At the r2SCAN+rVV10 level, Hg<sub>2</sub>CdTeSe<sub>2</sub> (space group Cmc2<sub>1</sub>, orthorhombic) shows a Bader volume averaged over Hg sites of 28.0 Å^3, a Bader volume averaged over Cd sites of 23.2 Å^3, a Bader volume averaged over Te sites of 41.1 Å^3 and a Bader volume averaged over Se sites of 32.0 Å^3.
According to r2SCAN meta-GGA, SrRuF6 (space group R-3m, rhombohedral) has a Bader volume averaged over Sr sites of 16.7 Å^3, a Bader volume averaged over Ru sites of 10.5 Å^3 and a Bader volume averaged over F sites of 13.1 Å^3.
At the r2SCAN meta-GGA level, La4Ni3Ga (space group Pmm2) shows a Bader volume averaged over La sites of 25.3 Å^3, a Bader volume averaged over Ni sites of 22.5 Å^3 and a Bader volume averaged over Ga sites of 25.1 Å^3.
At the r2SCAN meta-GGA level, EuAg<sub>2</sub>Si<sub>2</sub> (space group I4/mmm, tetragonal) shows a Bader volume averaged over Eu sites of 19.3 Å^3, a Bader volume averaged over Ag sites of 19.6 Å^3 and a Bader volume averaged over Si sites of 19.2 Å^3.